Simulation summary

r²SCAN gives Zr6Pd16Al7 in Fm-3m a volume per atom of 16.1 Å3/atom.
HISS gives Ti2Rh2Co3Ni in Fmmm, no. 69 a volume per atom of 11.9 Å3/atom.